DFT results

With r2SCAN shifted to the HSE06 gap, we obtain for RbSnH₃ in Pnma, No. 62 a n_a(589 nm) of 2.07, a real part of the refractive index for E ∥ b at 589 nm of 2.21 and a refractive index along the c axis at 589 nm of 2.06.

Calculations on BiNi₂FeO₆ in R3, No. 146 with r2SCAN+U yield a maximum phonon frequency of 631 cm⁻¹, a frequency of the highest longitudinal optical (LO) mode at the Γ point of 612 cm⁻¹, an average phonon wavenumber of 340 cm⁻¹, a T_D derived from the average phonon frequency of 653 K, a width of the widest forbidden frequency range between phonon bands of 15 cm⁻¹ and a ZPE of 63.3 meV atom⁻¹.

Calculations on NaLiUCl₆ in P3̄1c, No. 163 with r2SCAN+U yield a valence-band effective DOS at 300 K of 1.4e+21 cm^-3, a VB1–VB2 splitting in the spin channel of the VBM of 0.00 eV and a depth of the opposite-spin valence-band top below the VBM of 1.45 eV.

Calculations on La₂Ir₂AsPO₂ in P4mm, No. 99 with r2SCAN yield an O 2p partial density of states at the Fermi level per eV per O atom of 0.033.

Calculations on Bi₂O₂S in P3̄m1, No. 164 (-2% biaxial strain parallel to (0001)) with AM05 yield a lowest zone-centre optic mode frequency (negative when imaginary) of 72.96 cm⁻¹.

With r2SCAN, we obtain for SmFeC₂ in Amm2, No. 38 an electronic density of states at the Fermi level N(E_F) of 0.022 per eV per atom.

With OFR2, we obtain for Mn_{Ag} in LaAgO in P4/nmm, No. 129 (on 1 of 8 sublattice sites) (remark: doubtful: the moment doesn't fit the electron count, so bands are partly filled on this k-mesh) a theoretical highest occupied to lowest unoccupied eigenvalue gap of 0.000 eV.

With Stillinger-Weber (force field), we obtain for CdZn₃Se₂Te₂ in R3m, No. 160 a lowest zone-centre optic mode frequency (negative when imaginary) of 44.37 cm⁻¹.

With r2SCAN + SOC, we obtain for p-type carriers in MgZnSeS in P3m1, No. 156 a S (900 K, doping 1e+18 cm⁻³) of 719 uV/K, a S (900 K, doping 1e+19 cm⁻³) of 521 uV/K, a S (900 K, doping 1e+20 cm⁻³) of 328 uV/K and a S (900 K, doping 1e+21 cm⁻³) of 162 uV/K.

Calculations on Y6ScIn2 in C2/m with r2SCAN yield an Y 4d partial density of states at the Fermi level per eV per Y atom of 0.58, a Sc 3d partial density of states at the Fermi level per eV per Sc atom of 0.63, an In 5s partial density of states at the Fermi level per eV per In atom of 0.012 and an In 5p partial density of states at the Fermi level per eV per In atom of 0.29.

With HSE06, we obtain for WMo₃S₆Te₂ in P3m1, No. 156 (under biaxial strain of +2.4% in the (0001) plane, other dimensions fixed) a theoretical minimum direct energy gap of 1.346 eV.

Calculations on melilite-type Sr₂MgSi₂O₇ with r2SCAN yield a root-mean-square displacement of oxygen along the c axis at 298 K of 0.086 Å and a root-mean-square displacement of oxygen perpendicular to the c axis at 298 K of 0.097 Å.

With a model fitted to full electron-phonon transport (PBEsol, on bands fitted to HSE06's), we obtain for ordered Cs₀.₅Rb₀.₅O in P6̄2m, No. 189 an optimal orientation-averaged n-type S²σ from a model fitted to full e-ph matrix elements of 1.2 μW/(cm K²).

Calculations on Rb₂TiTeO₆ in R3, No. 146 with r2SCAN yield a m_n* parallel to the (001) plane of 0.66 m_0.

Calculations on LaCo₂GaN in Cmcm, No. 63 with r2SCAN yield a V_zz(La) of -7.93 ×10²¹ V/m², an asymmetry parameter η of the La EFG tensor of 0.18, a La quadrupolar coupling constant C_Q (absolute value) of 39.5 MHz, a highest NQR transition frequency for La of 8.43 MHz, a V_zz(Co) of 3.61 ×10²¹ V/m² and an asymmetry parameter η of the Co EFG tensor of 0.21.

Calculations on Fᵢ in Hf₃Cu₄Si₂ in P6̄2m, No. 189 with r2SCAN yield a F binding energy (one added atom) of 1.73 eV, a volume occupied by a single inserted F atom of 11.1 Å³ and a F-induced change in net cell magnetic moment (one atom added) of 0.00 Bohr magnetons.